DFT results

r2SCAN+rVV10 with HSE06 band edges run on CsErCdTe₃ (space group Cmcm, No. 63), Cd antisite on the Cs site finished: full width at half maximum of the emission band at 300 K for electron capture at charge 0 = 0.46 eV
r2SCAN+U run on KFeCr₂O₇(O₂) (space group P2₁/m, No. 11) finished: m*_DOS (electrons) = 1.2 mₑ, conduction band effective density of states Nc at 300 K = 3.5e+19 cm⁻³, separation between the lowest conduction band and the next one of the same spin = 0.03 eV, spin splitting between the conduction band edges = 0.47 eV, hole effective mass = 4.4 mₑ, hole DOS mass mdh = 5.1 mₑ
r2SCAN run on (0001)-oriented Li₃Ga₂ surface (space group R3̄m, No. 166), terminated by a half-occupied layer of Li, with Li and Ga beneath finished: surface relaxation Δz of the outer Li atoms (relative to the slab center, outward positive) = -0.33 Å
r2SCAN run on Ti₂VNi (space group P4/mmm, No. 123) finished: position of the reflectivity dip = 460 nm, reflectance at the dip = 43 %
r2SCAN+U run on FrCoAlF₆ (space group Imma, No. 74) finished: E(VB) − E(VB−1) in the spin channel of the valence-band maximum = 0.11 eV
r2SCAN run on La₂Ir₃CuAl₄ (space group P4̄m2, No. 115) finished: modulus of elasticity in shear = 21.9 GPa, E = 62.0 GPa, Poisson's coefficient ν = 0.42, mass per unit volume = 9.04 g/cm³, modulus of hydrostatic compression = 124 GPa, universal elastic anisotropy (AU) = 2.1
HSE06 run on ordered Mg₀.₇₅Zn₀.₂₅Te (space group I4̄2m, No. 121) finished: calculated smallest valence-to-conduction band separation at the same k-point = 2.94 eV, bandgap calculated with spin–orbit coupling (SOC) = 2.65 eV
r2SCAN+rVV10 shifted to the HSE06 gap run on Ag₃BrCl₄ (space group Cc, No. 9) finished: index of refraction for 589 nm light polarized perpendicular to the bc-plane = 1.35, refractive index n along [010] at λ = 589 nm = 1.66, refractive index n in the crystallographic c direction at λ = 589 nm = 1.52
phonons at Γ and the response to a field (r2SCAN+rVV10) run on SrZnOSe (space group P6₃mc, No. 186) finished: total (electronic + ionic) dielectric constant passed to AMSET = 10.1, effective polar phonon energy = 36 meV
r2SCAN run on rock-salt yttrium monoselenide (space group Fm3̄m, No. 225), neutral Y-site vacancy, Y-rich finished: formation energy without structural relaxation = 0.58 eV
r2SCAN run on Ti₂Pd₉Bi (space group P4/mmm, No. 123) finished: incompressibility = 170 GPa
r2SCAN run on DyCr2Si2 (space group I4/mmm) finished: unscreened free-electron (Drude) plasma energy = 3.09 eV, minimum unscreened plasma energy over polarizations = 2.66 eV, ħω of the lowest plasmon = 17.12 eV, solar-weighted absorptance of an optically thick sample = 51 %, visible transmittance T_vis at a film thickness of 10 nm = 23 %, width of the energy range where the principal components of Re ε differ in sign = 0.00 eV
rev-vdW-DF2 run on BaS₂ (barium disulfide) (space group C2/c, No. 15) finished: E_f = -1.55 eV/atom
r2SCAN run on orthorhombic samarium monoaluminate finished: m*_DOS (electrons) = 0.87 mₑ, conduction band effective density of states Nc at 300 K = 2e+19 cm⁻³, ΔE to next CB = 0.55 eV, hole effective mass = 2.2 mₑ, hole DOS mass mdh = 4.7 mₑ, effective density of states in the valence band at 300 K = 2.6e+20 cm⁻³
r2SCAN+rVV10 run on C₁₆Cl₈N₂ (space group P1̄, No. 2) finished: directionally averaged hole effective mass (harmonic mean) = 5.463 mₑ
r2SCAN run on clinopyroxene CaZnGe₂O₆ (space group C2/c, No. 15), at 600 K finished: phonon frequency at which cumulative κ_lat reaches 50% of the total = 66 cm^-1, phonon frequency at which cumulative κ_lat reaches 90% of the total = 255 cm^-1
HSE06 run on Cs₃MoF₈ (space group I4̄2m, No. 121) finished: calculated Eg = 3.66 eV
HSE06 run on Al5Sb3Se3 (space group Pmm2), +1.6% uniaxial strain along [010] finished: a-axis lattice constant = 4.161 Å, lattice constant b = 12.65 Å, lattice parameter c = 5.993 Å, mass per unit volume = 3.879 g/cm³, average nearest-neighbor distance = 2.474 Å, shortest Se–X distance (X in the first shell) = 2.327 Å
r2SCAN run on Mg₄Ag₃Au₂ (space group C2/m, No. 12) finished: E_f = -0.36 eV/atom
r2SCAN run on LiCuAl₂S₄ (space group I4̄, No. 82) finished: m*_DOS (electrons) = 0.44 mₑ, conduction band effective density of states Nc at 300 K = 7.4e+18 cm⁻³, ΔE to next CB = 0.32 eV, hole effective mass = 5.9 mₑ, hole DOS mass mdh = 15 mₑ, effective density of states in the valence band at 300 K = 1.5e+21 cm⁻³
r2SCAN run on BaCe(PO₄)₂ (barium cerium(IV) phosphate) (space group C2, No. 5) finished: EFG Vzz (P) = -2.40 ×10²¹ V/m², phosphorus electric field gradient (EFG) asymmetry parameter = 0.44
PET-MAD-S 1.6 (machine-learned potential) run on ScHfZn₄ (space group P4/mmm, No. 123) finished: lowest zone-center optical phonon frequency (negative if imaginary) = 83.40 cm^-1
r2SCAN run on Hf₂PbN (space group P6₃/mmc, No. 194) finished: lowest zone-center optical phonon frequency (negative if imaginary) = 43.15 cm^-1
r2SCAN+rVV10 shifted to the HSE06 gap run on Na₂CdTeS (space group P3m1, No. 156) finished: refractive index at 589 nm (E ⊥ c) = 2.61, refractive index n in the crystallographic c direction at λ = 589 nm = 2.49